Calculated properties

Calculations on Tl2VCS [P-6m2] with MACE-MPA-0 (machine-learned potential) yield a cell volume of 101.4 Å³, a number of formula units Z of 1 and a volume per atom of 20.27 Å³.
With DFT-HSE06, we obtain for CsCaSbCl6 [P312] a cell volume (9 atoms) of 337.0 Å³.
Calculations on K2CrMnF10 [Pmc21] with PBE+U yield a cell volume of 436.5 Å³ and a number of formula units Z of 2.
Calculations on Co16InSi15 [Fm-3m] with DFT-r2SCAN yield a cell volume of 1385 Å³, a number of formula units Z of 4 and a volume per atom of 10.82 Å³.
With DFT-r2SCAN, we obtain for Na3Ru4O12 [R-3] a cell volume (hexagonal axes) of 709.6 Å³ and a number of formula units Z of 3.
Calculations on Cu3Au3Ga2Al [P-62m] with DFT-r2SCAN yield a cell volume of 132.4 Å³ and a number of formula units Z of 1.
With PET-OMat-S (machine-learned potential), we obtain for rock-salt InAs a cell volume (Z = 4) of 190.1 Å³ and a volume per atom of 23.76 Å³.
With AM05, we obtain for PbNbO3 [Pm-3m] a cell volume of 66.21 Å³ and a number of atoms in the cell of 5.
Calculations on K3Pm3ThSe8 [R-3m] with r2SCAN+rVV10 yield a cell volume (hexagonal axes, Z = 3) of 1446 Å³.
Calculations on K2ZnGeCl6 [R3] with r2SCAN+SOC yield a cell volume (hexagonal axes, 30 atoms) of 955.6 Å³.
With DFT-PBEsol, we obtain for LiGaSeS [Cm] a cell volume of 343.6 Å³ and a number of atoms in the cell of 16.
Calculations on SnSi3 [P1] with MACE-MPA-0 (machine-learned potential) (remark: doubtful) yield a cell volume of 170.1 Å³, a number of formula units Z of 2 and a volume per atom of 21.26 Å³.
Calculations on Fe3Al2Si4 [Cmcm] with AM05 yield a cell volume (36 atoms) of 436.3 Å³.
With PET-OMAD-S+D3(BJ) (machine-learned potential), we obtain for Cs2TlCl5 [I4mm] a cell volume of 528.0 Å³ and a number of atoms in the cell of 16.
Calculations on RuCu [Pm-3m] with PET-OMAD-S (machine-learned potential) yield a cell volume of 24.83 Å³, a number of formula units Z of 1 and a volume per atom of 12.42 Å³.
Calculations on Hf [P6/mmm] with DFT-PBEsol yield a cell volume (3 atoms) of 65.01 Å³.
With DFT-PBE, we obtain for YCo2B6 [C2/m] a cell volume (Z = 4) of 320.4 Å³.
Calculations on CdBeS2 [Pna21] with r2SCAN+rVV10 yield a cell volume (Z = 4) of 302.7 Å³.
Calculations on Hf2ZrScAl6 [C2] with DFT-PBEsol yield a cell volume (Z = 4) of 725.6 Å³.
Calculations on Ba2Rh4Ge5 [Cmcm] with DFT-r2SCAN yield a cell volume of 893.6 Å³ and a number of atoms in the cell of 44.
With SevenNet-l3i5 (machine-learned potential), we obtain for K2Ge2Cl3Br3 [P-4m2] a cell volume of 316.3 Å³ and a number of atoms in the cell of 10.
With DFT-r2SCAN, we obtain for VRh4Ga3 [P4/mmm] a cell volume of 109.2 Å³ and a number of atoms in the cell of 8.
With r2SCAN+rVV10, we obtain for Mn3Ni5Be8 [I4/mmm] a cell volume (32 atoms) of 300.8 Å³.
Calculations on Pb15CrS32 [I4] with DFT-HSE06 yield a cell volume of 2293 Å³ and a number of atoms in the cell of 96.
Calculations on monoclinic Cu2SnS3 with DFT-r2SCAN yield a cell volume (Z = 4) of 479.2 Å³.
With r2SCANh, we obtain for RaCd26S27 [Fm-3m] a cell volume of 4473 Å³ and a number of formula units Z of 4.
Calculations on Ce2N2Po [C2/m] with r2SCAN+rVV10 yield a cell volume (Z = 4) of 421.4 Å³.
Calculations on CdHgMn2S4 [I-42m] with DFT-PBEsol yield a cell volume of 367.5 Å³ and a number of atoms in the cell of 16.
Calculations on Mo2Ru3Ni3 [P-6m2] with PET-OMat-S (machine-learned potential) yield a cell volume of 105.3 Å³ and a number of atoms in the cell of 8.
Calculations on SnSi3O8 [Immm] with DFT-r2SCAN yield a cell volume of 212.5 Å³, a number of formula units Z of 2 and a volume per atom of 8.855 Å³.
With PBE+U, we obtain for CsHgVF6 [Imma] a cell volume of 655.6 Å³ and a number of formula units Z of 4.
Calculations on Cu4S3 [I41/amd] with DFT-PBEsol yield a cell volume of 521.9 Å³ and a number of atoms in the cell of 28.